Simulation summary

tetragonal PdCu5P (space group #123); r2SCAN; enthalpy of formation -0.1 eV per atom
CaPdGeO5 (space group C2/c); r2SCAN (remark: has imaginary modes); most imaginary phonon frequency -17 cm⁻¹; phonon cut-off frequency ν_max 795 cm⁻¹; ωLO,max at Γ 789 cm⁻¹
tetragonal VNi (space group #123); MACE-MPA-0 (machine-learned potential); K0 186 GPa
Li5MnO4 (space group P-1); r2SCAN+U; shortest Li–O bond length 1.88 Å; shortest Mn–O bond length 1.94 Å
monoclinic Ag4In3Sn2 (space group #12); r2SCAN; optical reflectivity R at 450 nm 75 %; optical reflectivity R at 550 nm 74 %; optical reflectivity R at 633 nm 76 %; optical reflectivity R at 650 nm 77 %
ThMgAsN (space group R-3m); r2SCAN; conduction-band effective mass parallel to the ab plane 0.62 m_e; electron effective mass along [001] 0.38 m_e
cubic HfCo4Al (space group #216); r2SCAN; σ_abs/V for a small spherical nanoparticle in water at λ = 400–700 nm 13 μm²/μm³; σ_abs/V for a small spherical nanoparticle in water at λ = 700–1350 nm 4.5 μm²/μm³
orthorhombic Sr3Ag4Ge4 (space group #71); r2SCAN; mean imaginary dielectric constant ε₂ due to interband transitions at wavelengths of 800 to 2500 nm 22
triclinic C23H32N4 (space group #1); r2SCAN+rVV10; electron m* at 11° relative to the c axis 8.7 m_e; conduction-band effective mass 12° off the bc-plane normal 28 m_e; me* at 11° from the (010) plane normal 42 m_e
trigonal Pt3Cu2Ag (space group #164); r2SCAN; electric field gradient Vzz at Cu -2.65 ×10²¹ V/m²; Cu quadrupolar asymmetry parameter ηQ 0.00; unsigned quadrupole coupling constant (QCC) of Cu 14.1 MHz; max. NQR freq. (Cu) 7.05 MHz; electric field gradient Vzz at Ag -4.28 ×10²¹ V/m²; Ag quadrupolar asymmetry parameter ηQ 0.00
post-aragonite SrCO3 (space group Pmmn); GW (G0W0 from r2SCAN); calculated band gap Eg 8.1 eV
rhombohedral Pb3SnMgTe5 (space group #160), -3% uniaxial strain along [11-20]; HSE06; calculated minimum direct band gap 1.103 eV
monoclinic Tl2NiCo3F12 (space group #12); r2SCAN+U; enthalpy of formation -2.2 eV per atom
trigonal AcGaNpO6 (space group #149); r2SCAN; E_hull 4 meV per atom; cohesive energy 6.06 eV per atom; density 7.77 g/cm3; heat of formation with spin-orbit effects included -3.006 eV per atom
BiSbS3 (space group P21/m); r2SCAN; calculated minimum direct band gap 1.322 eV
tetragonal ZnFeI4 (space group #82); r2SCAN+U+rVV10; electric field gradient Vzz at Zn 0.057 ×10²¹ V/m²; Zn quadrupolar asymmetry parameter ηQ 0.02; unsigned quadrupole coupling constant (QCC) of Zn 0.169 MHz; max. NQR freq. (Zn) 0.051 MHz; electric field gradient Vzz at Fe 19.3 ×10²¹ V/m²; Fe quadrupolar asymmetry parameter ηQ 0.00